First-principles data

Heusler Pd$_2$MnAl (space group Fm-3m, #225) by r2SCAN, for the best-conducting or the mean polarisation (remark: above a zero of ε1 at 3.20 eV that is too damped to count) → lowest plasmon energy (best-conducting or mean polarization) 15.34 eV
Ca2FeTaO6 (space group P21/m) by r2SCAN+U → hole effective mass along [010] 0.77 m_0, hole eff. mass (8° from a) 5.0 m_0, hole effective mass at 8° from the normal to the ab plane 16 m_0
VSbO$_4$ (space group I4$_1$md, #109), T/K = 600 by r²SCAN → phonon thermal conductivity in the a direction inside one 100 nm grain 8.2 W/m-K, κ$_L$ along b in a single 100 nm grain 8.2 W/m-K, κ$_L$ ∥ c (within one 100 nm grain) 9.2 W/m-K
CaCoRuAs$_2$ (space group I-4m2, #119) by r²SCAN → As 4p orbital occupancy per atom 3.8, occupied As 4p band centre relative to E$_F$ -4.47 eV
SrMoF$_7$ (space group P2$_1$, #4) by r2SCAN+U → n-type DOS effective mass 16 m_0, CB effective density of states at room temperature 1.6e+21 cm^-3, separation between the lowest conduction band and the next one of the same spin 0.00 eV, energy separation to the opposite-spin conduction band minimum 0.65 eV, effective hole mass 34 m_0, density of states effective mass of holes 18 m_0
TeSe3O8 (space group Pm) by r2SCAN+D3(BJ) → unit-cell edge length a 4.497 Å, unit cell dimension b 5.128 Å, length of lattice vector c 7.414 Å, D$_{calc}$ 4.783 g/cm^3, nearest-neighbor distance averaged over all atoms 1.721 Å, conventional unit cell angle β 90.59 °
Co$_3$Al (space group Fm-3m, #225) by r²SCAN → d ln M/d ln V 0.62, B 186 GPa
trigonal silver fulminate (AgNCO) (space group R-3) by r2SCAN+D3(BJ)-ATM → lowest ω$_{opt}$(Γ) (< 0 if imaginary) 22.39 cm-1, direction-averaged optical dielectric constant 3.587, static refractive index n(0) averaged over directions 1.894, n$_e$ − n$_o$ 0.369
a-Nb$_{18.6}$Ti$_{5.7}$Ba$_{4.1}$Si$_{3.2}$O$_{68.4}$ by r2SCAN+rVV10 (remark: a learned potential made the glass) → minimum thermal conductivity κ$_{min}$ at room temperature from the Cahill model 0.84 W/m-K, high-T Cahill-Watson-Pohl minimum thermal conductivity 0.92 W/m-K, longitudinal acoustic (LA) sound velocity v$_{LA}$ 4.73 km s⁻¹, transverse sound velocity 2.55 km s⁻¹
LiAuS (space group Fddd, #70) by r²SCAN → B$_0$ 43 GPa
ordered Sr$_{0.5}$Ca$_{0.5}$As (space group P-62m, #189) by r2SCAN and r2SCAN+rVV10 (remark: signs depend on the cell's orientation) → optical-phonon contribution to the Pockels tensor element r$_{11}$ 0.18 pm/V
Ta3Ru (space group Fm-3m), spin-orbit: if heavy by the Boltzmann equation for a metal (r2SCAN, scaled by Ziman's formula, with PBEsol's spin-orbit correction) → phonon-limited electrical resistivity at 77 K from the Ziman formula 1.48 μΩ cm